Crystal & Space group & Functional & Thermal expansion along c at 300 K by r2SCAN [10⁻⁶/K] \\
\hline
CdIn$_4$Sb$_4$S & R3m, rhombohedral & r²SCAN+rVV10, quasi-harmonic to first order & 4.5 \\